First-principles data

crystal; symmetry; functional; result
Ti4Fe3Ir; P4/mmm; DFT-PBEsol; unit cell volume (8 atoms) 103.6 Å³
Sc6Rh8Pt8Si7; Fm-3m; DFT-r2SCAN; "unit-cell volume 1755 Å³; number of formula units Z 4"